First-principles data

## Ga4AlAs2N3 (P1)
GGA-PBEsol results
remark: doubtful
static dielectric constant: 14.8

## Al4P3Sb (I-42m)
r²SCAN results
volume: 22.4 Å³/atom